[PBE+U] Eu2 Ir3 Pb5 (Cmc21, orthorhombic): unit cell volume (40 atoms) = 987.6 Å³
[GGA-PBEsol] Si5 Sn1 (C2/m, monoclinic): cell volume V = 531.3 Å³, number of atoms in the cell = 24, volume per atom = 22.14 Å³
[r2SCAN+rVV10] Cs1 F6 In2 K1 (Cm, monoclinic): cell volume = 385.8 Å³, number of formula units Z = 2
[r²SCAN] Co5 Ni3 (I-4m2, tetragonal): unit cell volume = 170.4 Å³, number of formula units Z = 2
[GGA-PBEsol] Bi1 I1 Nd1 O4 Sb1 (I4/mmm, tetragonal): unit cell volume = 572.2 Å³, number of formula units Z = 4, volume per atom = 17.88 Å³
[optB88-vdW] Hg2SeTe (R3m): unit cell volume (hexagonal axes) = 412.1 Å³, number of atoms in the cell = 12
[r²SCAN] D03 triiron silicide: unit cell volume (Z = 4) = 177.6 Å³
[GGA-PBEsol] In5P2Sb3 (R3m): unit cell volume (hexagonal axes) = 923.7 Å³, number of formula units Z = 3, volume per atom = 30.79 Å³
[PET-MAD-S 1.6+D3(BJ) (machine-learned potential)] Mg4 S1 Se1 Te2 (Pmm2, orthorhombic): unit cell volume = 226.1 Å³, number of formula units Z = 1, volume per atom = 28.27 Å³
[GGA-PBE] Au1 I6 K2 Tl1 (P4/mmm, tetragonal): unit cell volume = 442.1 Å³, number of atoms in the cell = 10
[HSE] Al1 Ga1 La1 Zn2 (Imm2, orthorhombic): unit cell volume (Z = 2) = 199.5 Å³
[SOGGA11] SrAu2Ga (R-3m): unit cell volume (hexagonal axes) = 303.0 Å³, number of formula units Z = 3
[GFN1-xTB (tight binding)] Ge3 Sn1 (P3m1, trigonal): unit-cell volume = 210.1 Å³, number of formula units Z = 2
[r²SCAN] Co2 Mn1 S4 (P4122, tetragonal): unit-cell volume (28 atoms) = 447.2 Å³
[GGA-PBEsol] As2 Ba1 Zn2 (P4/mmm, tetragonal): unit cell volume = 107.6 Å³, number of atoms in the cell = 5
[r²SCAN] NaAlO2 (sodium aluminate) (Cm, monoclinic): cell volume V (88 atoms) = 1082 Å³, volume per atom = 12.30 Å³
[DFT-LDA] MoSSe (P63mc): unit cell volume = 108.3 Å³, number of formula units Z = 2
[HSE] CdPbBr6 (R-3): cell volume V (hexagonal axes) = 764.7 Å³, number of atoms in the cell = 24
[r2SCAN+rVV10] MoZn4In7Sn4Sb15Cl (P1): volume of the unit cell = 1019 Å³, number of formula units Z = 1, volume per atom = 31.83 Å³
[r²SCAN] Bi2ZnO6 (P-31m): volume of the unit cell = 115.0 Å³, number of formula units Z = 1
[r²SCAN] In1 O2 Sn1 (R-3m, rhombohedral): unit-cell volume (hexagonal axes, 12 atoms) = 189.5 Å³
[HSE06+D3(BJ)] Mo2 Re2 S5 Te3 (P3m1, trigonal): cell volume V = 224.7 Å³, number of formula units Z = 1
[GGA-PBEsol] Lu1 O3 V1 (Pm-3m, cubic): conventional cell volume = 53.04 Å³, number of formula units Z = 1
[r²SCAN] Am1 Cs2 O12 Te3 (R-3m, rhombohedral): unit cell volume (hexagonal axes) = 879.1 Å³, number of formula units Z = 3
[r²SCAN] Au1 Ga2 La1 Mg1 (Imm2, orthorhombic): unit cell volume (10 atoms) = 214.9 Å³
[SevenNet-l3i5 (machine-learned potential)] Mg2CdHgZnS5 (Cm): cell volume (20 atoms) = 475.6 Å³
[r2SCAN+U+rVV10] BiTiO3 (P-1): unit cell volume (Z = 16) = 1098 Å³
[r2SCAN+rVV10] Bi3RuI2 (C2/m): volume of the unit cell = 774.7 Å³, number of formula units Z = 4
[MACE-MPA-0 (machine-learned potential)] CoNi6Al (P4/mmm): volume of the conventional unit cell = 88.96 Å³, number of atoms in the cell = 8, volume per atom = 11.12 Å³
[r²SCAN] W2MoSn (P4/nmm): conventional cell volume (Z = 2) = 139.0 Å³, volume per atom = 17.38 Å³
[r²SCAN] Hg1 Ir1 La4 (F-43m, cubic): cell volume V (Z = 16) = 2890 Å³, volume per atom = 30.10 Å³
[r2SCAN+rVV10] Br4 O2 Os2 Tl1 (Cmmm, orthorhombic): unit cell volume (Z = 2) = 416.9 Å³, volume per atom = 23.16 Å³